r2SCAN run on Ir2Ba3O9 in R-3m finished: net moment = 0.00 μB/formula unit
r2SCAN run on Ag2HgSnSe4 in Pmn21 finished: net moment = 0.00 μB/formula unit
PBE run on Cr2RbO4 in P2_1/m finished: net moment = 5.00 μB/formula unit
r2SCAN run on GaCo5Sc2B2 in P4/mbm finished: net moment = 0.00 μB/formula unit